First-principles data

Cmcm CrB(010) on Fm-3m NiO(100)
functional: r2SCAN+rVV10
shortest interatomic distance across the interface: 1.96 Å
potential step due to the interface dipole: 1.25 eV

Hf3Si2(100)/SrNb2O6(101) junction
functional: r2SCAN+rVV10
shortest interatomic distance across the interface: 2.01 Å
potential step due to the interface dipole: -0.86 eV

Cd(0001)/Na2O(111) junction
functional: r2SCAN+rVV10
shortest interatomic distance across the interface: 2.28 Å
potential step due to the interface dipole: 1.99 eV